Computed values

crystal; symmetry; system; functional; remark; result; experiment
HMnO₅Rh₂; P6̄m2; -; r²SCAN+rVV10; -; "density 6.43 g/cm³; energy above competing phases 73 meV/atom; cohesive energy 4.79 eV/atom"; -
MoN₅Zr₃; P1̄; -; r²SCAN+rVV10; -; "density 7.00 g/cm³; energy above competing phases 26 meV/atom; cohesive energy 6.90 eV/atom; states at Fermi level 0.06 per eV per atom"; -
Ni5Pt4; C2/m; -; DFT-r2SCAN; -; density 15.3 g/cm³; -
K2AlGaSe4; C2; C2 order with 33% unlike pairs; DFT-HSE06; -; "density 3.272 g/cm³; mean distance to the nearest neighbour 2.642 Å; lattice constant a 10.88 Å; lattice constant b 11.02 Å; lattice constant c 12.80 Å; β of the conventional cell 103.5 °"; -
2H-SiC; P63mc; -; DFT-r2SCAN; -; "density 3.22 g/cm³; energy above competing phases -290 meV/atom; cohesive energy 6.43 eV/atom"; "density = 3.2 g/cm³ (2H wurtzite, single crystal, X-ray density, X-ray diffraction); SiC (zincblende, F-43m): cohesive energy = 6.15 eV per atom"
As₂LaTi; P3; -; r²SCAN+rVV10; -; "density 5.79 g/cm³; energy above competing phases 114 meV/atom; cohesive energy 5.16 eV/atom; states at Fermi level 0.41 per eV per atom"; -
amorphous Si87Mg13 oxynitride with 58% N; -; -; r²SCAN+rVV10; a learned potential made the glass; density 2.80 g/cm³; -
Ag₂Au₃Zn₃; Immm; -; DFT-PBEsol; -; "density 13.29 g/cm³; energy above competing phases 18 meV/atom; states at Fermi level 0.28 per eV per atom"; -
amorphous Si78La22 oxynitride with 64% N; -; -; r²SCAN+rVV10; a learned potential made the glass; "density 3.842 g/cm³; Young's modulus 135.280 GPa; mean coordination of the cations 4.612; mean bond length 1.997 Å; formation energy -1.912 eV/atom"; -
Na₄O₃Zn; Cc; -; DFT-r2SCAN; -; "density 2.91 g/cm³; energy above competing phases 28 meV/atom; cohesive energy 3.25 eV/atom"; -
a-Ga₁₉Se₈₁; -; -; r²SCAN+rVV10; a learned potential made the glass; density 4.43 g/cm³; -
BiHfRh; F4̄3m; -; r²SCAN+rVV10; -; "density 12.70 g/cm³; energy above competing phases -102 meV/atom; cohesive energy 5.76 eV/atom"; -
AlScSe₅Zr; C2/m; -; r²SCAN+rVV10; -; "density 4.50 g/cm³; energy above competing phases 38 meV/atom; cohesive energy 4.91 eV/atom"; -
Al; Cmcm; -; DFT-r2SCAN; -; "density 2.608 g/cm³; mean distance to the nearest neighbour 2.745 Å; lattice constant a 2.800 Å; lattice constant b 8.585 Å; lattice constant c 2.859 Å; mean distance from Al to its 8 nearest neighbours 2.783 Å"; Al (cubic, Fm-3m): density = 2.7 g/cm³ (293 K)
Heusler AlCo₂Nb; Fm3̄m; (001) plane strained biaxially by -0.8%; DFT-r2SCAN; -; "density 7.617 g/cm³; mean distance to the nearest neighbour 2.563 Å; shortest distance from Nb to its first shell of neighbours 2.563 Å; longest distance from Nb to its first shell of neighbours 2.563 Å; strain normal to the (001) plane 0.766 %"; -
GeO₆Si₂; P4₂/mnm; -; r²SCAN+rVV10; -; "density 5.03 g/cm³; energy above competing phases 82 meV/atom; cohesive energy 5.98 eV/atom"; -
Mg6VO7; R-3; -; r²SCAN+U; -; "density 3.88 g/cm³; energy above competing phases 9 meV/atom"; -
Ba4AsBiO; I4mm; -; DFT-HSE06; -; "density 5.662 g/cm³; mean distance to the nearest neighbour 2.931 Å; lattice constant a 5.189 Å; lattice constant c 18.50 Å; mean distance from Ba to its nearest neighbour 2.768 Å"; -
Ca₂O₆VW; P2₁/c; -; r²SCAN+U; -; "density 5.91 g/cm³; energy above competing phases 4 meV/atom"; -
a-(SiO₂)₀.₆₂(BaO)₀.₃₈; -; -; r²SCAN+rVV10; a learned potential made the glass; density 3.84 g/cm³; -
InPd; P6₃/mmc; -; r²SCAN+rVV10; -; "density 9.22 g/cm³; energy above competing phases 99 meV/atom; cohesive energy 4.03 eV/atom; states at Fermi level 0.34 per eV per atom"; -
AsCuGeZr; P4/nmm; -; DFT-r2SCAN; -; "density 7.54 g/cm³; energy above competing phases 2 meV/atom; cohesive energy 4.75 eV/atom; states at Fermi level 0.14 per eV per atom"; -
a-Ge₁₆Sb₂₄Se₆₀; -; -; r²SCAN+rVV10; a learned potential made the glass; "density 4.819 g/cm³; Young's modulus 17.054 GPa; mean coordination 2.600; mean bond length 2.531 Å; formation energy -0.185 eV/atom"; -
AcO₄Ta; P2₁/c; -; DFT-r2SCAN; -; "density 9.34 g/cm³; energy above competing phases 34 meV/atom; cohesive energy 7.28 eV/atom"; -